Computed values

* Ca2PdPt3Ge4 (#115): r2SCAN D(EF) 0.43 per eV per atom
* Fe6Si5 (#12): r2SCAN D(EF) 0.47 per eV per atom
* Cu14AlSi (Amm2): r2SCAN D(EF) 0.32 per eV per atom
* Zr3Fe2Ge4 (#12): r2SCAN D(EF) 0.37 per eV per atom
* Zn2RhO4 (#91): r2SCAN D(EF) 0.16 per eV per atom
* La10As3Se7 (C2/m): r2SCAN+rVV10 D(EF) 0.46 per eV per atom
* Sc2Pt3Al5 (#36): r2SCAN D(EF) 0.42 per eV per atom
* Eu3Bi2S4F4 (#139): r2SCAN+rVV10 D(EF) 1.09 per eV per atom
* Zr5NbMn6 (#71): r2SCAN D(EF) 0.84 per eV per atom
* Y2CrZnAs2O2 (P-4m2): r2SCAN D(EF) 0.17 per eV per atom
* MnFe3Si4 (#146): r2SCAN D(EF) 0.53 per eV per atom
* SrCaCu2Sb2 (#164): r2SCAN D(EF) 0.018 per eV per atom
* Ag2Au2Zn7 (#12): r2SCAN D(EF) 0.23 per eV per atom
* FePt4Au (#123): r2SCAN D(EF) 0.60 per eV per atom
* Y2Si (Cmcm): r2SCAN D(EF) 0.27 per eV per atom
* Pd8Au2In (C2/m): r2SCAN D(EF) 0.80 per eV per atom